Calculated properties

Compound, Space group, Method, Mean Pt–neighbor distance (12 nearest neighbors) [Å]
Ag1 Cu4 Ni1 Pt2, "Pmm2, No. 25", r2SCAN, 2.666